Task: estimate the r²SCAN result for thallium indium fluoride (TlInF4) (P4/mmm).
Answer: theoretical energy gap 4.48 eV

Q: What does r²SCAN give for titanium selenide (TiSe3) (Pmmn)?
A: The formation enthalpy is -0.95 eV per atom.

Q: What does r²SCAN give for yttrium iron germanide (YFe2Ge2) (I4/mmm)?
A: The G is 58 GPa and the elastic modulus is 148 GPa.

Q: What does r2SCAN give for 10^20.1 cm⁻³ Cd-doped CuGaSe2 from growth at 950 °C, Cu share 1 and anion share 0.95?
A: The supersaturation of the dopant is -0.216 eV.

Q: What does r²SCAN give for Gd2Ni3B6 (Cmmm)?
A: The bulk elastic modulus is 192 GPa.

Task: estimate the r2SCAN with independent particles and HSE06's gap, at long wavelengths result for Na12Ti2SiS12 (P-421c) (gap: HSE06, wavelength: 589, thickness: 500).
Answer: independent-particle refractive index in the long-wavelength limit 2.04 and IPA birefringence Δn(0) in the static limit 0.042

Q: What does CHGNet 0.3.0+D3(BJ) (machine-learned potential) give for a nanosheet of As2Te3 (C2/m) (2-layer-thick film)?
A: The cleaving energy is 0.60 J/m2.

Task: estimate the r²SCAN result for calcium palladium hydride (Ca2PdH6) (Fm-3m).
Answer: formation enthalpy -0.45 eV per atom